Computed values

AuSb in R-3m by r2SCAN meta-GGA -> unit-cell volume (hexagonal axes) 282.1 Å³, number of atoms in the cell 12, volume per atom 23.51 Å³
DyZr3N2 in C2/c by r2SCAN meta-GGA -> conventional cell volume 1220 Å³, number of atoms in the cell 72
Li2Ca2(CO3)3 in R3 by GGA-PBEsol -> unit cell volume (hexagonal axes, Z = 3) 538.6 Å³, volume per atom 11.22 Å³
MgBi4O8 in P-1 by GGA-PBEsol -> volume of the conventional unit cell (13 atoms) 196.5 Å³, volume per atom 15.12 Å³
Sr3Ag4Sb4 in Immm by r2SCAN+rVV10 -> unit cell volume (Z = 2) 570.5 Å³
InI in Immm by r2SCAN+rVV10 -> unit cell volume 323.3 Å³, number of formula units Z 4, volume per atom 40.41 Å³
LiAgZn2 in Fm-3m by r2SCAN meta-GGA -> volume of the conventional unit cell (16 atoms) 235.4 Å³
Mn2CuIn in F-43m by r2SCAN meta-GGA -> cell volume (16 atoms) 247.8 Å³
Mg7Dy10Eu3Fe4 in R3m by PBE+U -> cell volume V (hexagonal axes, 72 atoms) 1917 Å³
Ga7P3N2Sb2 in R3m by r2SCAN meta-GGA -> volume of the conventional unit cell (hexagonal axes, 42 atoms) 831.4 Å³
HfPtZn2 in Fm-3m by r2SCAN meta-GGA -> unit cell volume (16 atoms) 245.3 Å³, volume per atom 15.33 Å³
Ga2SiO3 in P21 by r2SCAN meta-GGA -> unit cell volume 862.8 Å³, number of formula units Z 10
Sr4IrZn3 in Pmm2 by GGA-PBEsol -> unit cell volume (Z = 1) 227.0 Å³
TiVGe4 in F222 by GGA-PBEsol -> unit-cell volume (24 atoms) 357.4 Å³, volume per atom 14.89 Å³
Li4SSe in R-3m by GGA-PBE -> cell volume V (hexagonal axes) 304.2 Å³, number of formula units Z 3
α-BeSO4 by GGA-PBEsol -> unit cell volume 142.3 Å³, number of atoms in the cell 12, volume per atom 11.86 Å³
K2SiH6 in P63mc by r2SCAN meta-GGA -> cell volume V 225.9 Å³, number of formula units Z 2, volume per atom 12.55 Å³
CoGe2 in I4/mcm by r2SCAN meta-GGA -> unit cell volume (Z = 4) 164.4 Å³
InSn3 in I-42d by HSE06+D3 -> unit cell volume 412.0 Å³, number of formula units Z 4
LaRh4O8 in C2/m by r2SCAN meta-GGA -> unit cell volume (Z = 2) 365.6 Å³
Cs2SnPbBr6 in P4/m by MACE-MPA-0 (machine-learned potential) -> cell volume (10 atoms) 415.0 Å³
CsMgH3 in P63/mmc by r2SCAN meta-GGA -> unit cell volume 183.9 Å³, number of formula units Z 2, volume per atom 18.39 Å³
BaAg2Ga3 in P6/mmm by GGA-PBEsol -> unit-cell volume 125.0 Å³, number of formula units Z 1, volume per atom 20.84 Å³
HfMnNiZn2Ge4 in P-4m2 by r2SCAN meta-GGA -> conventional cell volume 295.6 Å³, number of atoms in the cell 18